{"formula": "gallium aluminum nitride (GaAl2N3)", "sg": "Cmc2_1, No. 36", "xc": "HSE06", "conventional cell volume (Z = 4) [Å³]": 256.8}